r2SCAN+U run on CrO6TaTi (space group #163) finished: ΔE to next VB (same spin) = 0.07 eV
r2SCAN+U run on Br6FrU (space group #166) finished: ΔE to next VB (same spin) = 0.00 eV